r2SCAN predicts that SrRuIrP2 in I-4m2 has a ruthenium 4d occupation number per atom of 7.3, an occupied Ru 4d band center relative to the Fermi level of -3.21 eV, an iridium 5d occupation number per atom of 7.9, an occupied Ir 5d band center relative to the Fermi level of -4.06 eV, a phosphorus 3p occupation number per atom of 3.7 and an occupied P 3p band center relative to the Fermi level of -4.94 eV.
r2SCAN gives Ni3Cu in Imm2 an avg. Im ε_inter for λ from 800 to 2500 nm of 44.
r2SCAN+rVV10 gives Sc(ClO4)2(OH)·H2O in P21/c a stiffness matrix element C11 of 20.0 GPa, a stiffness matrix element C12 of 10.4 GPa, a stiffness matrix element C13 of 19.6 GPa, a stiffness matrix element C22 of 50.2 GPa, a stiffness matrix element C23 of 22.2 GPa and a stiffness matrix element C33 of 49.6 GPa.
r2SCAN gives La4O4Se3 in Amm2 an E_f of -3.1 eV atom⁻¹.
r2SCAN predicts that Heusler SmAu2In has a CIELAB lightness L* of 88, a CIELAB a* of -3, a color parameter b* of 22 and a chroma in the CIE L*a*b* colour space of 23.
r2SCAN predicts that LaPdAuIn in R3m has an energy width ΔE of the hyperbolic window of 0.00 eV and an avg. Im ε_inter for λ from 800 to 2500 nm of 32.
HSE06 + SOC gives CB electrons in Tl2SiSe3 in P-1 a maximum PF/τ at room temperature of 20 ×10¹⁰ W/(m K² s), a maximum PF/τ at 600 K of 41 ×10¹⁰ W/(m K² s) and a maximum PF/τ at 900 K of 50 ×10¹⁰ W/(m K² s).
r2SCAN+U+rVV10 shifted to the HSE06 gap predicts that RbLiVCl6 in P312 has a computed energy difference ΔE (absorption onset minus band gap) of 0.01 eV, an absorption threshold for vertical transitions at α = 10 μm⁻¹ of 3.08 eV, a 589 nm absorption coefficient due to k-conserving transitions of 0.00 per μm and an ideal PCE at 0.5 μm absorber thickness (direct transitions only) of 10.3 %.